Calculated properties

formula & symmetry & system & functional & N(E) within ~0.4 eV of EF [states/eV per atom] \\
\hline
V₆WGe & Pm-3, #200 & - & AM05 & 0.953 \\
YPt₄GaAl₂ & R-3m, #166 & Pb-for-Ga substitution, 1 in every 4 substituted & HSE06 hybrid DFT & 0.205 \\
Co₂ZrSiGe & Cmme, #67 & 2/2 SL & DFT (PBEsol) & 0.647 \\
Ti₃TaAl₂C₂ & P3m1, #156 & B-for-C substitution (next to 6 Ti), dopant: B, 25% & r2SCAN+SOC & 0.435 \\